Calculations on Li$_{3}$AlSb$_{2}$ (#72) with r2SCAN+rVV10 yield a magnetic moment per formula unit of 0.00 μB.
With r2SCAN+U+rVV10, we obtain for AgMnSbBr$_{6}$ (#34) a magnetic moment per formula unit of 0.00 μB.
With DFT-PBEsol, we obtain for BiPt$_{3}$O$_{4}$ (#223) a magnetic moment per formula unit of 0.00 μB.
Calculations on Li$_{2}$Cd$_{2}$Zn (#83) with DFT-r2SCAN yield a magnetic moment per formula unit of 0.00 μB.
With r2SCAN+U+rVV10, we obtain for Cu13O7 (C2/c) (remark: the magnetic order is undecided) a magnetic moment per formula unit of 1.0 μB.
Calculations on L12 CrPd$_{3}$ with DFT (LDA) yield a magnetic moment per formula unit of 0.00 μB.
Calculations on Mo2Te3Se (P3m1) with r2SCAN+rVV10 yield a magnetic moment per formula unit of 0.00 μB.
With DFT-PBEsol, we obtain for CoPt$_{2}$Pd (#2) (remark: another spin order may be lower) a magnetic moment per formula unit of 2.81 μB.
Calculations on Mn$_{5}$Si$_{3}$O$_{12}$ garnet with r2SCAN+U yield a magnetic moment per formula unit of 23.0 μB.
Calculations on Ge$_{2}$Si$_{3}$Se$_{5}$ (#2) with r2SCAN+rVV10 yield a magnetic moment per formula unit of 0.00 μB.
Calculations on Tl2TiF6 (P-3m1) with DFT-HSE06 yield a magnetic moment per formula unit of 0.00 μB.
With DFT-r2SCAN, we obtain for NiAsP (#198) a magnetic moment per formula unit of 0.00 μB.